Calculated properties

r2SCAN+rVV10 and HSE06 gives potassium cobalt selenide (K6CoSe4) (No. 186) (remark: signs depend on the cell's orientation) a piezoelectric matrix element d15 (strain-charge form) of 3.6 pC/N, a piezoelectric matrix element d31 (strain-charge form) of 10.2 pC/N and a piezoelectric matrix element d33 (strain-charge form) of -26.5 pC/N.
vdW-DF-C09 gives zirconium manganese germanide (ZrMnGe) (No. 62) a D(E) averaged from about 0.4 eV below to about 0.4 eV above EF of 0.821 states/eV per atom, a spin polarisation in the vicinity of the Fermi level of 7.03 % and a maximum spin magnetic moment on a single atom of 1.942 μ_B.
r²SCAN gives the La-Cu-Sn compound La2CuSn (No. 11) a Cu–Sn nearest-neighbor distance of 2.78 angstrom and a La–Cu nearest-neighbor distance of 3.14 angstrom.
r²SCAN gives a (0 0 1) slab of hafnium platinum indium antimonide (Hf2Pt2InSb) (No. 122) (top layer 2 Pt, then Hf2InSb and, on the other side, top layer Hf2InSb, then 2 Pt) a mean specific surface energy of 2.07 J/m2 and an isotropic part of the mean tensile surface stress of 1.5 N/m.